r2SCAN run on monoclinic Ta2Ni2H3 (space group Cm, No. 8) finished: unit-cell volume (14 atoms) = 129.6 Å³
r2SCAN+D3(BJ) run on hexagonal ZnSiN2 (space group P-6m2, No. 187) finished: unit cell volume (4 atoms) = 45.58 Å³
SevenNet-l3i5 (machine-learned potential) run on trigonal BaIrPbO6 (space group P312, No. 149) finished: unit cell volume (9 atoms) = 153.4 Å³
PBEsol run on Ti2W (space group C2/m) finished: unit cell volume (Z = 4) = 193.7 Å³
LDA run on 4H-GeC finished: cell volume V (8 atoms) = 93.81 Å³, volume per atom = 11.73 Å³
PBEsol run on tetragonal Sr2ZnReO6 (space group I4/m, No. 87) finished: unit cell volume = 246.9 Å³, number of formula units Z = 2
r2SCAN+rVV10 run on triclinic C13H13ClCuN2O2 (space group P-1, No. 2) finished: cell volume V = 607.4 Å³, number of atoms in the cell = 64
SevenNet-l3i5 (machine-learned potential) run on trigonal Ce2CN2O2 (space group P-3m1, No. 164) finished: cell volume V (Z = 1) = 111.2 Å³
SCAN+rVV10 run on cubic Ir2Si (space group Fm-3m, No. 225) finished: conventional cell volume (Z = 4) = 171.0 Å³
r2SCAN+rVV10 run on rhombohedral CrCl3 (space group R-3, No. 148) finished: conventional cell volume (hexagonal axes) = 530.2 Å³, number of atoms in the cell = 24, volume per atom = 22.09 Å³
r2SCAN run on LiCu2FeO4 (space group C2/c) finished: unit cell volume = 303.7 Å³, number of atoms in the cell = 32
r2SCAN+D3(BJ) run on rhombohedral ZnCd3TeSe3 (space group R3m, No. 160) finished: cell volume (hexagonal axes) = 677.1 Å³, number of formula units Z = 3
PBEsol run on rhombohedral Ga4NP2As (space group R3m, No. 160) finished: unit cell volume (hexagonal axes) = 443.4 Å³, number of atoms in the cell = 24, volume per atom = 18.47 Å³
r2SCAN run on cubic MgIrRhAl (space group F-43m, No. 216) finished: conventional cell volume = 221.4 Å³, number of atoms in the cell = 16
SevenNet-l3i5 (machine-learned potential) run on tetragonal Pb2HfSnO6 (space group I4/m, No. 87) finished: cell volume = 281.9 Å³, number of formula units Z = 2, volume per atom = 14.09 Å³
PBEsol run on orthorhombic In2Ag4BiSb (space group Amm2, No. 38) finished: cell volume = 696.6 Å³, number of atoms in the cell = 32
r2SCAN+rVV10 run on NH4SbS2 (space group C2/c) finished: unit cell volume = 488.3 Å³, number of atoms in the cell = 32
r2SCAN run on monoclinic Ca2Zr3O8 (space group C2/m, No. 12) finished: volume of the conventional unit cell (26 atoms) = 372.1 Å³
r2SCAN+rVV10 run on tetragonal HfTiSe (space group P4/nmm, No. 129) finished: volume of the conventional unit cell = 115.6 Å³, number of atoms in the cell = 6, volume per atom = 19.27 Å³
EAM (force field) run on trigonal NiAgAl3 (space group P3m1, No. 156) finished: volume of the conventional unit cell (5 atoms) = 85.46 Å³, volume per atom = 17.09 Å³
r2SCAN+rVV10 run on trigonal CaBe2As2 (space group P-3m1, No. 164) finished: unit cell volume (Z = 1) = 87.45 Å³
r2SCANh run on tetragonal K2AlH5 (space group P4/mmm, No. 123) finished: volume of the conventional unit cell (8 atoms) = 122.3 Å³, volume per atom = 15.29 Å³
r2SCAN run on CaPb3Dy2Ta2O12 (space group Pc) finished: unit cell volume = 571.6 Å³, number of formula units Z = 2
PET-OMAD-S (machine-learned potential) run on orthorhombic BaSr5Si2O10 (space group Fmm2, No. 42) finished: cell volume V (72 atoms) = 1044 Å³